Simulation summary

* monoclinic K₃Co₁₂Ge₂As₃₄ (No. 12): r2SCAN meta-GGA ρ 6.83 g cm⁻³, E_hull (compound itself excluded from the hull) 13 meV per atom, E_coh per atom 3.53 eV per atom, DOS at E_F 0.21 per eV per atom
* monoclinic Mo₂SbS₂ (No. 11): r2SCAN meta-GGA ρ 6.53 g cm⁻³, E_hull (compound itself excluded from the hull) -7 meV per atom, E_coh per atom 4.55 eV per atom, DOS at E_F 0.36 per eV per atom
* orthorhombic CuZn₂Al (No. 25): r2SCAN meta-GGA ρ 6.77 g cm⁻³, E_hull (compound itself excluded from the hull) 65 meV per atom, E_coh per atom 2.67 eV per atom, DOS at E_F 0.19 per eV per atom
* non-crystalline (Al₂O₃)₀.₂₀₄(HfO₂)₀.₃₉₅(SiO₂)₀.₃₃₁(Sc₂O₃)₀.₀₇: r2SCAN+rVV10 (remark: a learned potential made the glass) mass density 5.095 g cm⁻³, elastic modulus (E) 116.738 GPa, mean coordination of the cations 5.046, average bond length 1.924 Å, formation energy per atom -3.352 eV per atom
* tetragonal Mg₃Mn₂N₄ (No. 86): r2SCAN meta-GGA ρ 4.22 g cm⁻³, E_hull (compound itself excluded from the hull) 48 meV per atom, E_coh per atom 4.20 eV per atom
* triclinic Fe₃Al₂Si₃ (No. 2): r2SCAN meta-GGA ρ 5.31 g cm⁻³, E_hull (compound itself excluded from the hull) -14 meV per atom, E_coh per atom 4.69 eV per atom
* HfNbSn (I4/mmm): r2SCAN meta-GGA ρ 10.34 g cm⁻³, E_hull (compound itself excluded from the hull) -2 meV per atom, E_coh per atom 5.70 eV per atom, DOS at E_F 0.42 per eV per atom
* non-crystalline Ge₁₉Se₈₁ (at.%): r2SCAN+rVV10 (remark: a learned potential made the glass) mass density 4.173 g cm⁻³, elastic modulus (E) 12.316 GPa, average coordination number 2.380, average bond length 2.375 Å, formation energy per atom -0.086 eV per atom
* tetragonal MgBeSe₂ (No. 122): r2SCAN meta-GGA ρ 3.73 g cm⁻³, E_hull (compound itself excluded from the hull) 43 meV per atom, E_coh per atom 3.81 eV per atom
* rhombohedral Sn₃Te₄ (No. 166): r2SCAN+rVV10 ρ 6.44 g cm⁻³, E_hull (compound itself excluded from the hull) -1 meV per atom, E_coh per atom 3.17 eV per atom, DOS at E_F 0.56 per eV per atom
* tetragonal V₄ZnSi₃ (No. 139): r2SCAN meta-GGA ρ 5.71 g cm⁻³, E_hull (compound itself excluded from the hull) 246 meV per atom, E_coh per atom 4.54 eV per atom, DOS at E_F 0.61 per eV per atom
* orthorhombic TaRhP (No. 62): DFT (PBEsol) ρ 12.56 g cm⁻³, E_hull (compound itself excluded from the hull) -11 meV per atom, DOS at E_F 0.63 per eV per atom
* orthorhombic SrLa₂Al₂O₇ (No. 63): r2SCAN meta-GGA ρ 6.16 g cm⁻³, E_hull (compound itself excluded from the hull) 4 meV per atom, E_coh per atom 6.58 eV per atom
* triclinic (NO₂)W₂F₁₃ (No. 2): r2SCAN+rVV10 ρ 4.69 g cm⁻³, E_hull (compound itself excluded from the hull) 30 meV per atom, E_coh per atom 4.50 eV per atom
* rhombohedral UVC₂ (No. 166): r2SCAN meta-GGA ρ 11.20 g cm⁻³, E_coh per atom 6.71 eV per atom, DOS at E_F 0.585 per eV per atom
* In2CrTe6 (P-1): r2SCAN+rVV10 ρ 5.95 g cm⁻³, E_hull (compound itself excluded from the hull) 62 meV per atom, E_coh per atom 2.98 eV per atom
* tetragonal Ba₂TeF₂ (No. 139): r2SCAN meta-GGA ρ 5.43 g cm⁻³, E_hull (compound itself excluded from the hull) -5 meV per atom, E_coh per atom 4.97 eV per atom
* amorphous Fe69Si16Ta10P5: r2SCAN meta-GGA (remark: a learned potential made the glass) mass density 8.31 g cm⁻³
* tetragonal NdFe₂Si₂ (No. 139): r2SCAN meta-GGA ρ 6.29 g cm⁻³, E_hull (compound itself excluded from the hull) -1 meV per atom, DOS at E_F 0.28 per eV per atom
* orthorhombic Y₂CrC₂ (No. 62): r2SCAN meta-GGA ρ 5.25 g cm⁻³, E_hull (compound itself excluded from the hull) 30 meV per atom, E_coh per atom 5.75 eV per atom, DOS at E_F 0.51 per eV per atom
* non-crystalline (HfO₂)₀.₅₄(MgO)₀.₃₄(SiO₂)₀.₁₂: r2SCAN+rVV10 (remark: a learned potential made the glass) mass density 6.934 g cm⁻³, elastic modulus (E) 127.490 GPa, mean coordination of the cations 5.522, average bond length 2.037 Å, formation energy per atom -3.421 eV per atom
* non-crystalline (Al₂O₃)₀.₇₀₉(P₂O₅)₀.₁₀₉(SiO₂)₀.₁₈₂: r2SCAN+rVV10 (remark: a learned potential made the glass) mass density 2.90 g cm⁻³
* orthorhombic SrCa₃Al₃Si₅ (No. 25): r2SCAN meta-GGA ρ 2.68 g cm⁻³, E_hull (compound itself excluded from the hull) 50 meV per atom, E_coh per atom 3.93 eV per atom, DOS at E_F 0.35 per eV per atom
* trigonal CaZrSeO₆ (No. 149): r2SCAN meta-GGA ρ 4.371 g cm⁻³, mean NN distance 1.908 Å, lattice parameter a 5.219 Å, unit cell dimension c 4.932 Å, average of the 6 shortest interatomic distances from the Se site 1.810 Å
* amorphous Zr40Al34Hf26 oxide: r2SCAN+rVV10 (remark: a learned potential made the glass) mass density 5.950 g cm⁻³, elastic modulus (E) 142.839 GPa, mean coordination of the cations 5.820, average bond length 2.039 Å, formation energy per atom -3.534 eV per atom
* trigonal Li₈Mn₃GeO₉ (No. 157): r2SCAN+U ρ 3.22 g cm⁻³, E_hull (compound itself excluded from the hull) 67 meV per atom
* monoclinic tungsten(VI) oxide (No. 14): r2SCAN meta-GGA ρ 7.18 g cm⁻³, E_hull (compound itself excluded from the hull) -48 meV per atom, E_coh per atom 6.44 eV per atom [expt.: density 7.16 g/cm³ (specific gravity), cohesive energy 2439.8 kJ/mol (atomisation enthalpy at 298 K)]
* monoclinic MgAlO(AsO₄) (No. 15): r2SCAN meta-GGA ρ 3.82 g cm⁻³
* trigonal Ba₆W₃O₁₄ (No. 143): r2SCAN meta-GGA ρ 6.360 g cm⁻³, mean NN distance 2.083 Å, lattice parameter a 9.704 Å, unit cell dimension c 5.121 Å, average distance from the W site to the atoms in its nearest-neighbour shell 1.892 Å
* tetragonal Pd₈Ga₂Te (No. 123): r2SCAN meta-GGA ρ 10.60 g cm⁻³, E_hull (compound itself excluded from the hull) 17 meV per atom, E_coh per atom 4.15 eV per atom, DOS at E_F 0.26 per eV per atom
* a-Fe₈₀Si₇B₈P₅ (at.%): r2SCAN meta-GGA (remark: a learned potential made the glass) mass density 7.15 g cm⁻³
* Ca7Ta16TeO48 (Cm): r2SCAN meta-GGA ρ 7.21 g cm⁻³, E_hull (compound itself excluded from the hull) 94 meV per atom, E_coh per atom 7.01 eV per atom